With DFT (r2SCAN), we obtain for Eu2Pd4PtAu (P4/mmm, No. 123) a D_calc of 12.78 g/cm^3, an energy relative to the most stable decomposition products of 80 meV/atom, an E_coh of 4.36 eV per atom and an electronic DOS g(E_F) of 1.59 per eV per atom.